Formula, Space group, Method, r.m.s. amplitude of thermal vibration of Fe along the c-axis at T = 298 K [Å], rms displacement of Fe perpendicular to c at 298 K [Å], r.m.s. amplitude of thermal vibration of Ir along the c-axis at T = 298 K [Å], rms displacement of Ir perpendicular to c at 298 K [Å], r.m.s. amplitude of thermal vibration of Br along the c-axis at T = 298 K [Å], rms displacement of Br perpendicular to c at 298 K [Å]
FeIrBr6, P-31c, r²SCAN+U+rVV10, 0.133, 0.112, 0.111, 0.095, 0.131, 0.119